Calculated properties

- KCr3O8 (C2/m, No. 12): r2SCAN+U pressure coefficient of the highest-frequency mode 2.5 cm-1/GPa, mode Grüneisen parameter of the highest-frequency phonon 0.07, lowest mode gamma of vibrations at 50 cm-1 or higher 0.0, bulk modulus 27 GPa
- CdIn7 (Fm-3m): GAM (remark: doubtful) electronic density of states near the Fermi level (within about 0.2 eV) 0.377 states/eV per atom
- TiN(001)/BaO-terminated cubic perovskite-structured BaTiO3(001): r2SCAN+rVV10 with HSE06 band edges (remark: the interface didn't stay intact) n-type SBH 0.25 eV
- Cu7Ag (P-1, No. 2): DFT (r2SCAN) energy width ΔE of the hyperbolic window 0.00 eV, mean imaginary part of the interband dielectric function from 800 to 2500 nm 1.5